{"compound": "Li3TiCl6", "space_group": "P4/nmm", "method": "r2SCAN", "E_form [eV/atom]": -1.95}
{"compound": "LaScH6", "space_group": "R-3", "method": "r²SCANh", "calculated electronic band gap [eV]": 1.73}